Calculated properties

Calculations on FrTcO4 in I4_1/amd, No. 141 with r2SCAN meta-GGA yield an electron effective mass of 3.30 m_e. Calculations on LaCoInO5 in P2_1/c, No. 14 with r2SCAN+U yield a density of 6.75 g/cm³ and an energy above competing phases of 83 meV/atom. Calculations on Sc4Ni2Ga5 in P2/m, No. 10 with r2SCAN meta-GGA yield an absorption of a small sphere in water (400 to 700 nm) of 17 μm²/μm³ and an absorption of a small sphere in water (700 to 1350 nm) of 4.7 μm²/μm³. With r2SCAN with HSE06 band edges, we obtain for the Na vacancy (V_Na) in Na3BP2 in P2_1/c, No. 14 (4e (0.22, 0.03, 0.39), under optimal growth conditions for forming this defect) (remark: further charges may be stable) a formation energy with Fermi level in mid gap of 0.95 eV.